RuZrSc<sub>2</sub> (Cmcm) was studied in r2SCAN, where its unit-cell volume equals 335.2 Å³ and its number of formula units Z equals 4.
Within r2SCAN, Au<sub>2</sub>K<sub>2</sub>Se<sub>3</sub>S (Amm2) is found to have a conventional cell volume of 434.5 Å³ and a number of formula units Z of 2.
Within PET-OMat-S (machine-learned potential), B2 CdCa is found to have a volume of the conventional unit cell (Z = 1) of 57.11 Å³.
Within PBE, hexagonal SnPt is found to have a cell volume V (4 atoms) of 83.31 Å³.